First-principles data

1. Mg₄Pt₃ (R3̄m, rhombohedral): DFT (r2SCAN) conventional cell volume (hexagonal axes, Z = 3) 365.2 Å³
2. SnS2 (Fd-3m): PET-OMat-S (machine-learned potential) volume of the conventional unit cell 1163 Å³, number of formula units Z 16, volume per atom 24.23 Å³
3. Fe₃Au₃O₈ (R32, rhombohedral): DFT (PBE) unit cell volume (hexagonal axes) 519.6 Å³, number of atoms in the cell 42
4. Fe4Cu3Pt2 (Imm2): EAM (force field) (remark: doubtful: it relaxed to a cell whose proportions differ from the given one's by over 8%) unit cell volume 213.5 Å³, number of formula units Z 2
5. FeCo₂Rh (I4̄m2, tetragonal): PET-OMat-S (machine-learned potential) unit cell volume 96.75 Å³, number of atoms in the cell 8
6. Sc₂V₂Ge₂C (I4/mmm, tetragonal): DFT (r2SCAN) unit cell volume 221.2 Å³, number of formula units Z 2
7. AgCuO₂ (P2₁/c, monoclinic): MACE-MPA-0 (machine-learned potential) cell volume V 98.97 Å³, number of atoms in the cell 8
8. NbW8 (I4/mmm): MACE-MPA-0 (machine-learned potential) unit-cell volume (Z = 2) 292.5 Å³